{"compound": "trigonal NbTi3La4KO15", "space_group": "P-3, no. 147", "system": "(10-12)-oriented surface", "method": "r2SCAN meta-GGA", "surface energy [J/m²]": 1.12}
{"compound": "trigonal CuYAsI", "space_group": "P-3m1, no. 164", "method": "HSE06 hybrid DFT", "formation energy [eV per atom]": -1.16}
{"compound": "orthorhombic Ta3Zr2B3N2", "space_group": "Cmcm, no. 63", "method": "GGA-PBE", "energy above competing phases [meV/atom]": 16}
{"compound": "CsCl-type MgNd", "method": "r2SCAN meta-GGA", "density [g/cm³]": 4.74, "energy above competing phases [meV/atom]": -18, "states at Fermi level [per eV per atom]": 1.07}
{"compound": "wurtzite BP", "space_group": "P63mc", "method": "PBEsol on HSE06 bands+SOC", "remark": "doubtful", "electron mobility at 300 K (mean over directions) [cm²/(V s)]": 3415, "electron mobility at 300 K (in the basal plane) [cm²/(V s)]": 2726, "electron mobility at 300 K (along c) [cm²/(V s)]": 4794, "electron mobility at 300 K (in the strained plane, on average) [cm²/(V s)]": 3760, "electron mobility at 300 K (normal to the strained plane) [cm²/(V s)]": 2726, "hole mobility at 300 K (mean over directions) [cm²/(V s)]": 1959, "experiment": "BP (sphalerite, F-43m): hole mobility = 70 cm²/(V s) (300 K, low-temperature form); BP (zincblende, F-43m): electron mobility = 40 cm²/(V s) (300 K, approximate), electron mobility = 120 cm²/(V s), electron mobility = 120 cm²/(V s) (300 K, drift mobility)"}
{"compound": "tetragonal lithium gallate", "space_group": "P41212, no. 92", "method": "r2SCAN meta-GGA", "formation energy [eV per atom]": -2.20}
{"compound": "tetragonal Ir3Ni", "space_group": "P4/mmm, no. 123", "method": "r2SCAN meta-GGA", "computed band gap [eV]": 0.00}
{"compound": "AuGa2", "space_group": "Fm-3m", "method": "GGA-PBEsol", "bulk modulus [GPa]": 89}